DFT results

With r²SCAN, we obtain for CuAu6Zn3 in P21/m an energy above hull (E_hull) of 17 meV per atom, an atomization energy per atom of 3.04 eV per atom, an electronic density of states at the Fermi level N(EF) of 0.25 per eV per atom, a γ_band of 5.8 mJ/(mol K²), a theoretical density of 15.12 g/cm^3 and a SOC-corrected formation energy of -0.161 eV per atom.

Calculations on Co1 Ni5 Pd2 in Immm, no. 71 with r²SCAN yield an energy above hull (E_hull) of 88 meV per atom, an atomization energy per atom of 4.45 eV per atom, an electronic density of states at the Fermi level N(EF) of 0.87 per eV per atom, a γ_band of 16.40 mJ/(mol K²) and a theoretical density of 9.86 g/cm^3.

Calculations on Al1 Fe1 Si1 in Fdd2, no. 43 with r²SCAN, harmonic, at constant volume yield a Cv (r2SCAN, harmonic, T = 298 K) of 63.6 J/(mol K).

Calculations on Cd1 Pd1 Y2 in P4/mmm, no. 123 with PBEsol+DMFT yield a coefficient of the T-linear term in the electronic heat capacity of 5.648 mJ/(mol K²).

With r²SCAN, we obtain for Al1 Ge1 La1 Y1 in Amm2, no. 38 an energy above hull (E_hull) of 60 meV per atom, an atomization energy per atom of 4.62 eV per atom, an electronic density of states at the Fermi level N(EF) of 0.53 per eV per atom, a γ_band of 4.96 mJ/(mol K²) and a theoretical density of 5.22 g/cm^3.

Calculations on Ca1 Pt2 Si2 in I4/mmm, no. 139 with r²SCAN yield an energy above hull (E_hull) of 52 meV per atom, an atomization energy per atom of 5.52 eV per atom, an electronic density of states at the Fermi level N(EF) of 0.47 per eV per atom, a γ_band of 5.55 mJ/(mol K²), a theoretical density of 9.28 g/cm^3 and a SOC-corrected formation energy of -0.942 eV per atom.

With r²SCAN+U, harmonic, at constant volume, we obtain for Cu1 La1 O3 in Pnma, no. 62 a CV at 298 K (harmonic, r²SCAN+U) of 101.0 J/(mol K).

Calculations on Ca1 Pb1 S1 Se1 in R3m, no. 160 with PET-OMAD-S (machine-learned potential) yield a lowest ω_opt(Γ) (< 0 if imaginary) of 64.99 cm-1, a mean linear expansion coefficient α at 300 K of 15.04 ppm/K, a linear thermal expansivity normal to the c-axis at 300 K of 37.55 ppm/K, a linear expansion coefficient α∥c at 300 K of -30.00 ppm/K, a Grüneisen parameter at 300 K of 1.509 and an isobaric heat capacity at 300 K of 97.96 J/(mol K).

With r²SCAN, we obtain for As1 Cu1 Zn1 in P6₃mc, no. 186 an energy above hull (E_hull) of 51 meV per atom, an atomization energy per atom of 2.85 eV per atom, an electronic density of states at the Fermi level N(EF) of 0.04 per eV per atom, a γ_band of 0.30 mJ/(mol K²) and a theoretical density of 6.36 g/cm^3.

With r²SCAN, we obtain for Rh1 Sr1 Zn1 in Pnma, no. 62 an energy above hull (E_hull) of 61 meV per atom, an atomization energy per atom of 3.26 eV per atom, an electronic density of states at the Fermi level N(EF) of 0.43 per eV per atom, a γ_band of 3.03 mJ/(mol K²) and a theoretical density of 6.73 g/cm^3.

Calculations on Cu1 Ni2 Se6 in C2/m, no. 12 (+1% uniaxial strain along [010]) with PBEsol+DMFT yield a coefficient of the T-linear term in the electronic heat capacity of 12.078 mJ/(mol K²).

Calculations on Al9 Pd2 Y1 in I4₁/amd, no. 141 with r²SCAN yield an energy above hull (E_hull) of 92 meV per atom, an atomization energy per atom of 4.16 eV per atom, an electronic density of states at the Fermi level N(EF) of 0.39 per eV per atom, a γ_band of 11.0 mJ/(mol K²) and a theoretical density of 4.50 g/cm^3.